[HSE] Cd2SbAsS4Br2 (Cm) (remark: doubtful: it includes the strain energy of another functional's geometry): E_mix (ref. CdAsS2Br and CdSbS2Br, both C2/m) = 3.132 meV/atom